Cs3NiO2(O2) [P-1]
functional: r²SCAN+U
volume of the conventional unit cell: 358.7 Å³
number of atoms in the cell: 16

Ca2CSb [I4/mmm, #139]
functional: r2SCAN
volume of the conventional unit cell (16 atoms): 416.6 Å³

TaInS2 [P6_3/mmc, #194]
functional: r2SCAN
volume of the conventional unit cell (8 atoms): 167.7 Å³
volume per atom: 20.96 Å³

Sc2O3 [Pbcn, #60]
functional: r2SCAN
volume of the conventional unit cell: 225.9 Å³
number of atoms in the cell: 20

Zn2Pd2Ca [Fmmm, #69]
functional: HSEsol
volume of the conventional unit cell (Z = 4): 368.8 Å³

MoCu2O6 [C2/m, #12]
functional: r²SCAN+rVV10
volume of the conventional unit cell (36 atoms): 451.1 Å³

AgPdSr2 [R3m, #160]
functional: PBEsol
volume of the conventional unit cell (hexagonal axes): 406.4 Å³
number of formula units Z: 3

half-Heusler NiLuSb [F-43m, #216]
functional: LAK
volume of the conventional unit cell: 252.0 Å³
number of formula units Z: 4
volume per atom: 21.00 Å³

MoCs2O2S2 [C2/c, #15]
functional: PBEsol
volume of the conventional unit cell (28 atoms): 788.3 Å³

Ir3PdBa2O12 [R-3m, #166]
functional: r2SCAN
volume of the conventional unit cell (hexagonal axes): 735.5 Å³
number of atoms in the cell: 54
volume per atom: 13.62 Å³

Ti3Mg5 [I4/mmm, #139]
functional: vdW-DF2
volume of the conventional unit cell: 320.9 Å³
number of formula units Z: 2
volume per atom: 20.06 Å³

Cr2Ta [P6_3/mmc, #194]
functional: PBEsol
volume of the conventional unit cell: 161.5 Å³
number of formula units Z: 4

NiVSi2 [I4/mmm, #139]
functional: r2SCAN
volume of the conventional unit cell (Z = 2): 94.96 Å³
volume per atom: 11.87 Å³

In [Fm-3m, #225]
functional: revPBE
volume of the conventional unit cell (4 atoms): 115.6 Å³
volume per atom: 28.89 Å³

SrPd2As2 [I4/mmm]
functional: PET-OMAD-S (machine-learned potential)
volume of the conventional unit cell: 194.7 Å³
number of formula units Z: 2

BaPdO3 [P63/mmc]
functional: PBEsol
volume of the conventional unit cell: 144.5 Å³
number of atoms in the cell: 10
volume per atom: 14.45 Å³

Sn3GeTe3Se [R3m, #160]
functional: PET-OMat-S (machine-learned potential)
volume of the conventional unit cell (hexagonal axes): 758.2 Å³
number of atoms in the cell: 24

VBeZnN3 [Cc, #9]
functional: r²SCAN+rVV10
volume of the conventional unit cell (Z = 4): 237.6 Å³

Li2ZnSnSe4 [I-4]
functional: r²SCAN+rVV10
volume of the conventional unit cell (16 atoms): 389.4 Å³

PO2 [Im-3, #204]
functional: HSE06+D3(BJ)
volume of the conventional unit cell: 529.8 Å³
number of formula units Z: 12
volume per atom: 14.72 Å³

Ni5Cu5Co2 [C2/m, #12]
functional: EAM (force field)
volume of the conventional unit cell (24 atoms): 271.2 Å³
volume per atom: 11.30 Å³

MoSc2O6 [P4_2/mnm, #136]
functional: r²SCAN+U
volume of the conventional unit cell (18 atoms): 210.2 Å³

Ni5MoSi6 [P4mm, #99]
functional: WC
volume of the conventional unit cell (Z = 1): 142.5 Å³

WLa15Ba8O32 [R-3m, #166]
functional: HSE06
volume of the conventional unit cell (hexagonal axes): 3362 Å³
number of atoms in the cell: 168

C15 Laves phase BaPd2 [Fd-3m]
functional: PET-OMAD-S (machine-learned potential)
volume of the conventional unit cell: 497.8 Å³
number of atoms in the cell: 24

Be [P6_3/mmc, #194]
functional: PET-MAD-S 1.6 (machine-learned potential)
volume of the conventional unit cell: 15.94 Å³
number of atoms in the cell: 2

In3AlP4 [Cm]
functional: PBEsol
volume of the conventional unit cell: 383.7 Å³
number of atoms in the cell: 16

epsilon-TiH2 [I4/mmm]
functional: PBEsol
volume of the conventional unit cell (6 atoms): 41.75 Å³

Pt2ZrMgSr [I-4m2, #119]
functional: PBEsol
volume of the conventional unit cell: 221.7 Å³
number of formula units Z: 2

Sr6SiGeO2 [P4/mmm]
functional: PBEsol
volume of the conventional unit cell: 248.8 Å³
number of formula units Z: 1
volume per atom: 24.88 Å³

MoSeO4 [P2/m, #10]
functional: PBEsol
volume of the conventional unit cell (6 atoms): 68.80 Å³

VAlO4 [Fd-3m, #227]
functional: AM05
volume of the conventional unit cell: 529.1 Å³
number of atoms in the cell: 48
volume per atom: 11.02 Å³